DFT results

r2SCAN run on Al2Ru2NdCaB (I4mm) finished: shear modulus G = 61 GPa, elastic modulus = 147 GPa